Calculated properties

1. AgInSe2 in R-3m, chlorine-on-selenium substitution (ClSe), 1 out of 26: r2SCAN density of states within about 0.4 eV of the Fermi level 0.177 states/eV per atom
2. Ba3Cu4P4 in P-3m1, neutral vacant phosphorus site (VP) (4-fold site), simulation box of 33 atoms: PBEsol density of states within about 0.4 eV of the Fermi level 0.330 states/eV per atom
3. Ba2Ga3Al4Ge in P-4m2, neutral Ga-on-Al antisite (site 3 of 3), 40-atom cell: r2SCAN density of states within about 0.4 eV of the Fermi level 0.242 states/eV per atom
4. TiTa2Mo3 in P4/mmm, neutral vacant tantalum site (VTa), simulation box of 24 atoms: mBEEF density of states within about 0.4 eV of the Fermi level 1.116 states/eV per atom
5. Ca2Zn4InGa3 in C222: PBEsol density of states within about 0.4 eV of the Fermi level 0.330 states/eV per atom
6. Zr3Ti3Ge2P in P-62m, neutral boron interstitial (B_{i}), simulation box of 27 atoms: PBEsol density of states within about 0.4 eV of the Fermi level 0.541 states/eV per atom
7. Ti3Ir4In in P4/mmm, neutral vacant titanium site (VTi) (site 3 of 3), simulation box of 32 atoms: r2SCAN density of states within about 0.4 eV of the Fermi level 0.491 states/eV per atom
8. La6Bi3PS2 in C2/m: r2SCAN+SOC density of states within about 0.4 eV of the Fermi level 0.398 states/eV per atom
9. Sc2NiIr in Cmmm: HSE06 density of states within about 0.4 eV of the Fermi level 0.389 states/eV per atom
10. Zr4GaC2P in P-6m2, hafnium-on-zirconium substitution (HfZr) (site 2 of 2), 25% Hf doping: mBEEF density of states within about 0.4 eV of the Fermi level 0.353 states/eV per atom
11. CaMgSc4In6 in C2/m: r2SCAN+D3(BJ)-ATM density of states within about 0.4 eV of the Fermi level 0.632 states/eV per atom
12. Ni3PdTl8 in Pm-3m: HSE06 (remark: doubtful) density of states within about 0.4 eV of the Fermi level 0.369 states/eV per atom